Computed values

With DFT (r2SCAN), we obtain for Cs3RbPb5Po(CO3)4F4 [R3m] a V/N of 19 A^3/atom.
With DFT (r2SCAN), we obtain for CuInF5 [C2/c] an averaged Cu self-IFC of 243 N/m, an averaged In self-IFC of 306 N/m and an averaged F self-IFC of 124 N/m.
With r²SCAN+U, we obtain for Mg1 Ni1 O9 P2 Sn1 [Pnma] a V/N of 12 A^3/atom.
With r²SCAN+D3(BJ), we obtain for Br1 Cl1 I2 N4 Zr4 [C2] a V/N of 23 A^3/atom.
Calculations on Mn1 Na3 Rh2 Se6 [C2/m] with DFT (r2SCAN) yield an enthalpy of formation of -0.9 eV/atom.
Experiment gives SrSO4 (Pnma) a formation enthalpy of -345.2 kcal/mol. Calculations on celestine (strontium sulfate) [Pnma] with HSE06+D3 yield an enthalpy of formation of -2.4 eV/atom.
With DFT (r2SCAN), we obtain for Al1 Ba1 Sn3 [Cmcm] a volume-normalized absorption cross section of a small nanosphere in water (400–700 nm) of 12 μm²/μm³ and a volume-normalized absorption cross section of a small nanosphere in water (700–1350 nm) of 4.0 μm²/μm³.
With r²SCAN+rVV10, we obtain for C10H11N3OS [P-1] a nitrogen 2p occupation number per atom of 3.2, a DOS-weighted average of E − E_VBM over occupied N 2p states of -4.33 eV, a sulfur 3p occupation number per atom of 4.3 and a DOS-weighted average of E − E_VBM over occupied S 3p states of -1.14 eV.